According to r²SCAN, Rb2ScInO4 (space group Pm) has a cell volume V (Z = 1) of 121.2 Å³.
At the r²SCAN level, P2 Rb2 Sn1 (space group Ibam) shows a cell volume V (Z = 4) of 685.2 Å³.
At the r2SCAN+rVV10 level, B4 Cr1 V1 (space group Pmmm) shows a cell volume V of 46.53 Å³ and a number of formula units Z of 1.
At the r²SCAN level, Ag1 K2 O4 Sb1 (space group P4/mmm) shows a cell volume V (Z = 1) of 127.4 Å³.
At the GGA-PBE level, Cu3 Pt1 (space group Pm-3m) shows a cell volume V of 51.80 Å³, a number of atoms in the cell of 4 and a volume per atom of 12.95 Å³.
According to r²SCAN, Cs1 Cu1 K2 Si4 (space group Ama2) has a cell volume V of 977.3 Å³, a number of atoms in the cell of 32 and a volume per atom of 30.54 Å³.
At the GGA-PBEsol level, Co3 Ir1 Ni2 (space group P-3m1) shows a cell volume V (Z = 1) of 67.80 Å³ and a volume per atom of 11.30 Å³.
At the r2SCAN+rVV10 level, NbWS4 (space group Pm) shows a cell volume V of 112.1 Å³ and a number of atoms in the cell of 6.
According to GFN1-xTB (tight binding), Sn2Si (space group I41/amd) has a cell volume V of 232.6 Å³ and a number of atoms in the cell of 12.
According to HSE, Ag1 Ba1 La1 S3 (space group Cmcm) has a cell volume V (Z = 4) of 632.9 Å³.
According to r2SCAN+rVV10, C8 O2 Ta5 Ti4 (space group P-3m1) has a cell volume V of 210.9 Å³ and a number of formula units Z of 1.
According to r²SCAN, tellurium trioxide (space group P6322) has a cell volume V of 87.68 Å³ and a number of atoms in the cell of 8.
According to r2SCAN+SOC, Mo2 Ta3 W1 (space group P4/mmm) has a cell volume V (6 atoms) of 100.1 Å³.
At the r²SCAN level, Ti4FeCoIn2 (space group P-1) shows a cell volume V of 266.1 Å³, a number of formula units Z of 2 and a volume per atom of 16.63 Å³.
According to GGA-PBEsol, Hf1 Nb1 O4 (space group P-4m2) has a cell volume V (Z = 1) of 63.22 Å³ and a volume per atom of 10.54 Å³.
At the GGA-PBEsol level, Lu2Ga (space group I4/mmm) shows a cell volume V of 137.7 Å³, a number of atoms in the cell of 6 and a volume per atom of 22.95 Å³.
At the GGA-PBEsol level, Ag1 Hg1 P1 Te4 (space group Pc) shows a cell volume V of 408.3 Å³, a number of formula units Z of 2 and a volume per atom of 29.17 Å³.
According to HSE, Zn2WO4 (space group C2/c) has a cell volume V of 381.5 Å³, a number of formula units Z of 4 and a volume per atom of 13.62 Å³.
According to r²SCAN, Cd1 Te7 Zn6 (space group R3m) has a cell volume V (hexagonal axes, Z = 3) of 1238 Å³.
At the r²SCAN level, Be1 Mg1 Te4 Zn2 (space group R3m) shows a cell volume V (hexagonal axes) of 679.7 Å³ and a number of formula units Z of 3.
According to GGA-PBEsol, lithium hexafluorotantalate (space group Fm-3m) has a cell volume V (32 atoms) of 483.9 Å³.
According to GGA-PBEsol, Al1 La1 Ni1 (space group P4/nmm) has a cell volume V of 114.6 Å³ and a number of atoms in the cell of 6.
At the GGA-PBEsol level, Br2 I2 Rb2 Sn1 (space group I4/mmm) shows a cell volume V (Z = 2) of 596.7 Å³.
At the HSE level, Nb3Ru2Mo2 (space group R-3m) shows a cell volume V (hexagonal axes, Z = 3) of 329.1 Å³.